First-principles data

According to DFT (r2SCAN), AlPd4Sb (space group Pnma, no. 62) has a unit cell volume (Z = 4) of 387.1 Å³.
At the DFT (r2SCAN) level, AuCu2La6 (space group Immm, no. 71) shows a volume of the unit cell of 1062 Å³, a number of formula units Z of 4 and a volume per atom of 29.49 Å³.